DFT results

Calculations on C3H6NNaO4 [P21/c] with r²SCAN+rVV10 yield a bulk modulus B0 of 26 GPa.